DFT results

ScRh3Al2 (P-3m1)
functional: r²SCAN
real permittivity ε′ at 633 nm: -2.3
imaginary part of the relative permittivity at 633 nm: 20

AlAgSiTe4 (I-4), electrons in the conduction band
functional: HSE06 + SOC
(S²σ/τ)_max at T = 300 K: 2.8 ×10¹⁰ W/(m K² s)
(S²σ/τ)_max at T = 600 K: 10 ×10¹⁰ W/(m K² s)
(S²σ/τ)_max at T = 900 K: 18 ×10¹⁰ W/(m K² s)

Ba2InO3Cl (P4/nmm)
functional: r²SCAN
electron occupation of the 5p subshell per barium atom: 5.9
occupied Ba 5p band center relative to the valence band maximum: -10.98 eV
electron occupation of the 5s subshell per indium atom: 0.6
occupied In 5s band center relative to the valence band maximum: -4.91 eV
electron occupation of the 5p subshell per indium atom: 0.8
occupied In 5p band center relative to the valence band maximum: -2.81 eV

Ga2CuCr (P4/mmm)
functional: r²SCAN
nearest-neighbour bond length d(Cr–Ga): 2.67 Å
nearest-neighbour bond length d(Cu–Ga): 2.67 Å

BiAgSr (P6_3/mmc), p-type carriers
functional: r2SCAN + SOC
remark: The undoped crystal's own electrons and holes change the coefficient by 10 μV/K or more up to 10¹⁹ per cm³ at 300 K, up to 10²⁰ at 600 K and up to 10²⁰ at 900 K, and the second set's often at heavier doping and lower temperature too. Those values, of which some even have their sign reversed, hang on the overlap, and on giving electrons and holes the same relaxation time. r2SCAN can close a real gap
Seebeck coefficient α for a doping density of 1e+18/cm³ at 900 K: -79 μV K⁻¹
Seebeck coefficient α for a doping density of 1e+19/cm³ at 900 K: -71 μV K⁻¹
Seebeck coefficient α for a doping density of 1e+20/cm³ at 900 K: 12 μV K⁻¹

BSe (boron monoselenide) (R-3m), pressure: 1.5 GPa
functional: PBEsol+D3(BJ)
calculated smallest valence-to-conduction band gap at the same k-point: 2.752 eV

LuSbPo3 (Pnma)
functional: HSE
calculated band gap Eg: 0.69 eV

Ga2Co4Fe2C (I4/mmm)
functional: r²SCAN
average volume per atom: 11.0 Å³/atom

Sc4IrAl (F-43m)
functional: r²SCAN
shear modulus G: 34.4 GPa
modulus of elasticity in tension: 91.0 GPa
Poisson's ratio (μ): 0.32
crystal density: 5.26 g cm⁻³
B: 85.8 GPa
AU: 0.32

MnPbO4 (Pbcn)
functional: r2SCAN+U
bulk modulus B: 177 GPa

YMgIn (P-62m), holes
functional: r2SCAN + SOC
remark: The undoped crystal's own electrons and holes change the coefficient by 10 μV/K or more up to 10²⁰ per cm³ at 300 K, up to 10²¹ at 600 K and up to 10²¹ at 900 K, and the second set's often at heavier doping and lower temperature too. Those values, of which some even have their sign reversed, hang on the overlap, and on giving electrons and holes the same relaxation time. r2SCAN can close a real gap. HSE06 gives these bands no gap
Seebeck coefficient α for a doping density of 1e+18/cm³ at 300 K: -14 μV K⁻¹
Seebeck coefficient α for a doping density of 1e+19/cm³ at 300 K: -14 μV K⁻¹
Seebeck coefficient α for a doping density of 1e+20/cm³ at 300 K: -13 μV K⁻¹
Seebeck coefficient α for a doping density of 1e+21/cm³ at 300 K: 27 μV K⁻¹

Pt3Y8Te4Se (R-3m)
functional: r2SCAN+rVV10
Fermi-level density of states g(EF) in the presence of SOC: 0.61 per eV per atom

RhYSi2 (Cmcm)
functional: r2SCAN+rVV10
ωp (E ∥ a): 5.49 eV
plasma frequency along the b axis: 2.95 eV
Drude plasma frequency for E ∥ c: 6.39 eV
intraband plasma frequency maximised over crystal directions: 6.39 eV

Pt5Pd2Zr (Fmmm)
functional: r²SCAN
Bader volume averaged over Zr sites: 11.4 Å³
Bader volume averaged over Pd sites: 14.6 Å³
Bader volume averaged over Pt sites: 17.0 Å³

UHgBaBr6 (P-31c)
functional: r2SCAN+rVV10
distance to the convex hull: 132 meV atom⁻¹
cohesive energy of the solid: 3.60 eV atom⁻¹
crystal density: 4.69 g cm⁻³
DFT+SOC formation energy: -1.584 eV atom⁻¹

Ca4ScHf3As8 (R-3m)
functional: r²SCAN
N(EF): 0.17 per eV per atom

YCdCsF6 (P312)
functional: r2SCAN+D3(BJ)-ATM+SOC
remark: doubtful
mh* (harmonic average over directions): 5.970 m_0

Al4Pt3Co (Im-3m)
functional: r²SCAN
net magnetization: 0.20 μ_B/atom

Au7Mg3 (C2/m)
functional: r²SCAN
Bader volume averaged over Mg sites: 5.6 Å³
Bader volume averaged over Au sites: 22.4 Å³

InCa6O8 (Fm-3m)
functional: r²SCAN
reflectance at 450 nm: 7 %
reflectance at 550 nm: 13 %
reflectance at 633 nm: 10 %
reflectance at 650 nm: 9 %

InBiSeS2 (P2_1/m), absolute temperature 300 K
functional: r2SCAN+rVV10
3rd-order/2nd-order force ratio in percent for thermal displacements with classical statistics: 20
100 × τ_4ph⁻¹/τ_total⁻¹ for heat-carrying modes: 10
coherence contribution to lattice thermal conductivity in percent: 15

Ti3NbMo (C2/m)
functional: r²SCAN
formation energy per atom: -0.03 eV atom⁻¹

GaHf6Sb2 (P-62m)
functional: r²SCAN
stiffness matrix element C11: 227 GPa
stiffness matrix element C12: 91.4 GPa
stiffness matrix element C13: 89.3 GPa
stiffness matrix element C33: 171 GPa
stiffness matrix element C44: 75.9 GPa

OsK2Cl4F2 (I4/mmm)
functional: r2SCAN+rVV10
antiferromagnetic transition temperature: 16 K
magnetic transition temperature (MFA): 21 K
asymptotic Curie temperature: -25 K
width of the magnon spectrum: 5.8 meV
maximum magnon velocity: 3.8 km/s
spin-wave velocity along the slowest direction: 2.9 km/s

InZnMg2Ba (I4mm)
functional: r²SCAN
electron occupation of the 5p subshell per barium atom: 6.0
centroid of the occupied Ba 5p PDOS (EF = 0): -13.71 eV
electron occupation of the 3d subshell per zinc atom: 10
centroid of the occupied Zn 3d PDOS (EF = 0): -7.18 eV
electron occupation of the 5s subshell per indium atom: 1.7
centroid of the occupied In 5s PDOS (EF = 0): -5.28 eV

amorphous Sn72W18Si10 oxide
functional: r2SCAN+rVV10
remark: a learned potential made the glass
volumetric mass density: 6.05 g cm⁻³

SiGe2 (P-3m1)
functional: r²SCAN
formation energy per atom: 0.01 eV atom⁻¹

ZnNb4GeC2 (P-6m2)
functional: r²SCAN
bare intraband plasma frequency ħω_p: 2.82 eV
minimum principal-axis bare plasma energy ħω_p,min: 2.39 eV
solar-weighted absorptance of an optically thick sample: 43 %
daylight transmission at 10 nm thickness: 25 %
⟨ε2^inter⟩ (800–2500 nm): 48

InPd2Te (P-6m2)
functional: GGA-PBEsol
near-Fermi-level density of states (DOS, window half-width ≈ 0.2 eV): 0.510 states/eV per atom
mean carrier speed at the Fermi energy: 5.341 10⁵ m/s

Zn2Pt3Zr (P-3m1)
functional: r²SCAN
bare plasma frequency ωpl: 4.82 eV
rms electron group velocity at EF: 6.63 ×10⁵ m/s
product of electrical resistivity ρ and carrier mean free path λ: 15.1 ×10⁻¹⁶ Ω m²
min. plasma freq.: 3.29 eV
maximum Drude plasma frequency: 5.43 eV
ρ × λ (best axis): 12.2 ×10⁻¹⁶ Ω m²

AgMoO2(PO4) (P21/c), interstitial H
functional: r2SCAN with HSE06 band edges
remark: further charges may be stable
ZPL position for hole capture by a center of charge 0: 2.00 eV
reorganisation energy λ for hole capture by a centre of charge 0: 0.66 eV
mean phonon energy of the q → q + 1 hole-capture transition with q = 0: 100 meV
classical hole capture barrier (q = 0): 0.69 eV
emission peak energy for radiative hole capture in charge state 0: 1.34 eV
emission FWHM at 300 K for hole capture in charge state 0: 0.62 eV

HfPd2In (Fm-3m)
functional: r2SCAN-L
average volume per atom: 17.7 Å³/atom